Computed values

r2SCAN+rVV10 predicts that BaZn3Sb3 (space group R-3, #148) has a mean ε2 over 800–2500 nm (interband only, no Drude term) of 12.
r2SCAN gives Zr3Pt3ZnIn2 (space group Amm2, #38) a mean ε2 over 800–2500 nm (interband only, no Drude term) of 23.
r2SCAN+rVV10 predicts that La4AsP2O (space group Cmcm, #63) has a mean ε2 over 800–2500 nm (interband only, no Drude term) of 5.0.
r2SCAN predicts that Ba2ZnSn3 (space group Fmmm, #69) has a mean ε2 over 800–2500 nm (interband only, no Drude term) of 15.
r2SCAN gives Mn2FeCuN (space group P4/mmm, #123) a mean ε2 over 800–2500 nm (interband only, no Drude term) of 24.
r2SCAN+rVV10 predicts that Y4AuTe2S (space group P2/m, #10) has a mean ε2 over 800–2500 nm (interband only, no Drude term) of 22.
r2SCAN gives LaCr2Si2C (space group P4/mmm, #123) a mean ε2 over 800–2500 nm (interband only, no Drude term) of 32.
r2SCAN gives CaMgRu2Ge2 (space group P4mm, #99) a mean ε2 over 800–2500 nm (interband only, no Drude term) of 18.